tetragonal In2CdSiAs4 (I-42m, #121)
functional: PET-OMat-S (machine-learned potential)
unit-cell volume (16 atoms): 435.3 Å³
volume per atom: 27.21 Å³

monoclinic AlGa2SbTe3 (Cm, #8)
functional: HSE06 hybrid DFT
unit-cell volume: 439.8 Å³
number of atoms in the cell: 14

ZrFeCo4 (F-43m)
functional: CHGNet 0.3.0 (machine-learned potential)
unit-cell volume (Z = 4): 306.5 Å³

Ba3SrBi2O (Immm)
functional: r2SCAN meta-GGA
unit-cell volume (14 atoms): 503.6 Å³

tetragonal PbPd7 (I4/mmm, #139)
functional: PET-OMAD-S (machine-learned potential)
unit-cell volume (16 atoms): 247.7 Å³

rhombohedral Au3KRb3Br (R-3m, #166)
functional: r2SCAN meta-GGA
unit-cell volume (hexagonal axes, 24 atoms): 818.9 Å³
volume per atom: 34.12 Å³

SbAsO4 (I41/a)
functional: BEEF-vdW
unit-cell volume (24 atoms): 304.2 Å³
volume per atom: 12.67 Å³

monoclinic Bi2Rh2Sr (P2_1/m, #11)
functional: DFT (PBEsol)
unit-cell volume (Z = 2): 237.6 Å³
volume per atom: 23.76 Å³

hexagonal Nb2CN (P-6m2, #187)
functional: r2SCAN+rVV10
unit-cell volume (Z = 1): 44.52 Å³

orthorhombic Nb2TaN3 (Amm2, #38)
functional: r2SCAN meta-GGA
unit-cell volume (Z = 2): 130.0 Å³
volume per atom: 10.83 Å³

monoclinic In2Te2S (Cc, #9)
functional: r2SCAN+rVV10
unit-cell volume (20 atoms): 659.0 Å³
volume per atom: 32.95 Å³

rhombohedral SrCaSeTe (R3m, #160)
functional: DFT (PBEsol)
unit-cell volume (hexagonal axes, 12 atoms): 366.1 Å³
volume per atom: 30.51 Å³